{"formula": "YNi2B", "sg": "P6_222, hexagonal", "xc": "r²SCAN", "states at the Fermi level [per eV per atom]": 0.28}
{"formula": "Y2Mg", "sg": "Cmcm, orthorhombic", "xc": "r²SCAN", "states at the Fermi level [per eV per atom]": 1.00}
{"formula": "Mn22NiC6", "sg": "Fm-3m, cubic", "xc": "r²SCAN", "states at the Fermi level [per eV per atom]": 0.52}
{"formula": "Mg3CuAu2", "sg": "Cmmm, orthorhombic", "xc": "r²SCAN", "states at the Fermi level [per eV per atom]": 0.28}
{"formula": "Ti5MnSb2", "sg": "I4/mcm", "xc": "r²SCAN", "states at the Fermi level [per eV per atom]": 0.93}
{"formula": "Ca5Ni6Ge6", "sg": "Im-3m, cubic", "xc": "r²SCAN", "states at the Fermi level [per eV per atom]": 0.36}
{"formula": "ThSc4Mg3", "sg": "P4/mmm", "xc": "r²SCAN", "states at the Fermi level [per eV per atom]": 1.01}
{"formula": "Sr2Pd5Ge3", "sg": "Ibam", "xc": "r²SCAN", "states at the Fermi level [per eV per atom]": 0.46}